First-principles data

[DFT (PBEsol)] LaAg5 in P6/mmm: volume of the conventional unit cell (Z = 1) = 122.7 Å³